{"formula": "rhombohedral Ti2CuAl3", "sg": "R-3m", "xc": "GGA-PBEsol", "cell volume V (hexagonal axes) [Å³]": 267.8, "number of formula units Z": 3}
{"formula": "ScIn3O6", "sg": "Cm", "xc": "PW91", "cell volume V (Z = 2) [Å³]": 270.7}
{"formula": "ScPdSi", "sg": "Pnma", "xc": "SevenNet-l3i5 (machine-learned potential)", "cell volume V [Å³]": 200.1, "number of formula units Z": 4}
{"formula": "GaInN2", "sg": "R-3m", "xc": "PET-OMat-S (machine-learned potential)", "cell volume V (hexagonal axes) [Å³]": 137.0, "number of formula units Z": 3}
{"formula": "orthorhombic Sc2BiS", "sg": "Pmmn", "xc": "vdW-DF3-opt2", "cell volume V [Å³]": 176.5, "number of formula units Z": 2}
{"formula": "CuHg3Cd8Te12", "sg": "P1", "xc": "r²SCAN+rVV10", "cell volume V [Å³]": 806.4, "number of atoms in the cell": 24}
{"formula": "orthorhombic ruthenium oxide", "sg": "Pnma", "xc": "r²SCAN+rVV10", "cell volume V [Å³]": 137.2, "number of atoms in the cell": 12}
{"formula": "rhombohedral SrLaTe2", "sg": "R-3m", "xc": "r²SCAN+rVV10", "cell volume V (hexagonal axes, Z = 3) [Å³]": 420.1}